First-principles data

* CrPS$_3$ [C2/m, no. 12]: r²SCAN+rVV10 cell volume V (Z = 4) 397.8 Å³